Simulation summary

| crystal | symmetry | system | theory | formation enthalpy [eV/atom] | expt. |
|---|---|---|---|---|---|
| La2O2(SO4) | #15 | - | PBE+D3 | -2.8 | - |
| CsSnSbBr6 | P312 | - | hybrid DFT (HSE06) | -1.1 | - |
| LiAcZr2N4 (lithium actinium zirconium nitride) | #63 | - | DFT (r2SCAN) | -1.6 | - |
| Sc4SbS2 | #63 | - | DFT (r2SCAN) | -1.6 | - |
| BaSrAuSb (barium strontium gold antimonide) | #216 | - | DFT (r2SCAN) | -1.1 | - |
| Rb2MnBr5 (rubidium manganese bromide) | #107 | - | r²SCAN+U+rVV10 | -1.5 | - |
| K2Mn3S4 (potassium manganese sulfide) | #13 | - | DFT (r2SCAN) | -1.3 | - |
| Ni3AlSn | P63/mmc | - | DFT (r2SCAN) | -0.2 | - |
| CaCdP2O7 | P-1 | - | DFT (r2SCAN) | -2.6 | - |
| CrB-type YSi | - | on the r2SCAN structure | RPA | -0.9 | formation enthalpy = -135 kJ/mol, or -0.698 eV/atom (298 K) |
| Tl-Sn compound Tl5Sn3 | #123 | - | DFT (PBEsol) | 0.0 | - |
| SrPtO3 (strontium platinum oxide) | #63 | - | DFT (r2SCAN) | -1.7 | - |